Calculated properties

Q: What does r2SCAN give for Tl4UO5 (I4/m, No. 87)?
A: The incompressibility is 41 GPa.

Q: What does B3LYP, Reuss's bound, as under hydrostatic pressure give for magnesite (MgCO3)?
A: The incompressibility is 106 GPa.
When MgCO3 (R-3c) is measured, the bulk modulus is 103 GPa (magnesite).

Task: estimate the PBEsol result for Mo2IrRh (I4/mmm, No. 139).
Answer: incompressibility 319 GPa

Q: What does r2SCAN give for Zr3V2Ga3 (P63/mcm, No. 193)?
A: The incompressibility is 115 GPa.

Q: What does r2SCAN give for monteponite (CdO)?
A: The incompressibility is 150 GPa.
In the lab, CdO (Fm-3m) shows a bulk modulus of 140 GPa.

Q: What does r²SCAN+rVV10 give for TbAgTe2 (P-421m, No. 113)?
A: The incompressibility is 47 GPa.

Q: What does r²SCAN+U give for Mn5Fe(PO4)6 (P1)?
A: The incompressibility is 141 GPa.

Q: What does r2SCAN give for TbIrGe2 (Immm, No. 71)?
A: The incompressibility is 135 GPa.

Task: estimate the r2SCAN result for RhAsS (Pca21, No. 29).
Answer: incompressibility 155 GPa

Task: estimate the r²SCAN+rVV10 result for PtTiS4 (C2/m, No. 12).
Answer: incompressibility 39 GPa

Q: What does r2SCAN give for TiMo4 (R-3m)?
A: The incompressibility is 238 GPa.

Q: What does r²SCAN+rVV10 give for La4NiSn8 (Pmm2, No. 25)?
A: The incompressibility is 61 GPa.

Q: What does r²SCAN+rVV10 give for KCaBr3 (Pnma, No. 62)?
A: The incompressibility is 22 GPa.

Q: What does r2SCAN give for Mo24Si7P (Im-3, No. 204)?
A: The incompressibility is 265 GPa.

Task: estimate the r2SCAN result for Ga7BN8 (Cm, No. 8).
Answer: incompressibility 209 GPa

Task: estimate the r2SCAN result for Fe5CoRh2 (I4/mmm).
Answer: incompressibility 207 GPa

Q: What does r2SCAN give for ScNi4Ag (F-43m)?
A: The incompressibility is 168 GPa.

Task: estimate the r2SCAN result for GaV3O9 (C2/c).
Answer: incompressibility 44 GPa

Task: estimate the r2SCAN result for Sc5Se5S2 (C2/m, No. 12).
Answer: incompressibility 80 GPa

Q: What does r2SCAN give for Sc3Ag4Si4 (Immm, No. 71)?
A: The incompressibility is 89 GPa.

Q: What does r2SCAN give for ZrPdZn (P63/mmc, No. 194)?
A: The incompressibility is 135 GPa.

Task: estimate the r²SCAN+rVV10 result for ZrCu6Si2 (P4/mmm, No. 123).
Answer: incompressibility 162 GPa

Task: estimate the BLYP result for B1 CsH.
Answer: incompressibility 8 GPa
In experiments on it, the bulk modulus is 8 GPa (NaCl structure).

Q: What does PBEsol give for Fe2Co3Pd (P4mm, No. 99)?
A: The incompressibility is 213 GPa.